Computed values

Be2Zn3S2Te3 [Cm] by PET-MAD-S 1.6 (machine-learned potential) => unit-cell volume 451.9 Å³, number of formula units Z 2
LiCuZnGeS4 [I-4] by HSE => unit-cell volume (Z = 2) 311.8 Å³